orthorhombic Ag2GeTe3 [Cmc2_1]; GGA-PBEsol; cell volume V: 726.9 Å³; number of formula units Z: 4
tetragonal BaSr2Ti3O9 [P4/mmm]; rigid-ion Morse (force field); cell volume V (15 atoms): 184.9 Å³
thortveitite-type In2Ge2O7 [C2/m]; vdW-DF; cell volume V: 311.5 Å³; number of atoms in the cell: 22; volume per atom: 14.16 Å³
orthorhombic In [Cmcm]; N12; cell volume V (4 atoms): 103.5 Å³; volume per atom: 25.88 Å³
orthorhombic Cu2FeSnS4 [Fmm2]; WC; cell volume V (Z = 4): 622.6 Å³; volume per atom: 19.46 Å³
trigonal HfSn2S2Se4 [P3m1]; rev-vdW-DF2; cell volume V: 223.7 Å³; number of formula units Z: 1
monoclinic Si2SSe3 [C2]; r²SCAN+D3(BJ)-ATM; cell volume V: 296.7 Å³; number of formula units Z: 2; volume per atom: 24.72 Å³
tetragonal Ag2ZnGeS4 [I-42m]; r²SCAN; cell volume V (Z = 2): 343.1 Å³
orthorhombic MnCrF4 [Cmmm]; GGA-PBEsol; cell volume V: 150.0 Å³; number of formula units Z: 2
monoclinic In3Ga2AsSb4 [Cm]; r²SCAN; cell volume V: 623.5 Å³; number of formula units Z: 2
NbPt4 [I4/m]; r²SCAN; cell volume V (Z = 2): 156.1 Å³; volume per atom: 15.61 Å³
rhombohedral IrPt [R-3m]; LAK; cell volume V (hexagonal axes): 91.66 Å³; number of atoms in the cell: 6
tetragonal Co5Al2SiB2 [P4/mbm]; r²SCAN; cell volume V (20 atoms): 195.2 Å³
YMnRh2 [Pmmm]; GGA-PBEsol; cell volume V: 65.35 Å³; number of atoms in the cell: 4; volume per atom: 16.34 Å³
monoclinic Zn4SSeTe2 [Pm]; GGA-PBE; cell volume V: 205.0 Å³; number of formula units Z: 1
Zr3TiSe8 [Immm]; r²SCAN; cell volume V: 1237 Å³; number of formula units Z: 4
orthorhombic Hf2TiSnO8 [Immm]; SevenNet-l3i5 (machine-learned potential); cell volume V (Z = 2): 292.9 Å³; volume per atom: 12.21 Å³
tetragonal Ca2MnCuO6 [P4/mmm]; PET-OMat-S (machine-learned potential); cell volume V (Z = 1): 110.6 Å³
trigonal In6TeSe2S3 [P3m1]; r²SCAN+D3(BJ); cell volume V (Z = 1): 347.0 Å³
B-Nb2O5; r²SCAN; cell volume V: 337.9 Å³; number of formula units Z: 4
rhombohedral Li3MoO3Cl3 [R3]; GGA-PBEsol; cell volume V (hexagonal axes, Z = 3): 434.3 Å³
trigonal Be4CdSe5 [P3m1]; GGA-PBEsol; cell volume V (20 atoms): 377.7 Å³; volume per atom: 18.89 Å³
cubic As2Os2O7 [Fd-3m]; SevenNet-0 (machine-learned potential); cell volume V: 1040 Å³; number of atoms in the cell: 88
hexagonal Hf6CoGa2 [P-62m]; r²SCAN; cell volume V (Z = 1): 171.7 Å³
trigonal BaSr2Sn3O9 [P-3m1]; GGA-PBE; cell volume V (15 atoms): 210.7 Å³
trigonal Y3ScO6 [P3m1]; SevenNet-0 (machine-learned potential); cell volume V: 132.5 Å³; number of atoms in the cell: 10; volume per atom: 13.25 Å³
orthorhombic Cs2VF6 [Immm]; r²SCAN+U; cell volume V: 363.4 Å³; number of atoms in the cell: 18; volume per atom: 20.19 Å³
C6H8P2O4 [P21/c]; r²SCAN+D4; cell volume V: 469.0 Å³; number of atoms in the cell: 40; volume per atom: 11.73 Å³
cubic LiCuTe [F-43m]; r²SCAN; cell volume V: 240.1 Å³; number of atoms in the cell: 12; volume per atom: 20.01 Å³
monoclinic Mg2Nb2O7 [C2/m]; SevenNet-0 (machine-learned potential); cell volume V (22 atoms): 310.3 Å³
rock salt ZrC [Fm-3m]; HSE; cell volume V: 103.2 Å³; number of atoms in the cell: 8
cubic Fe2CrGe [Fm-3m]; r²SCAN; cell volume V (Z = 4): 192.5 Å³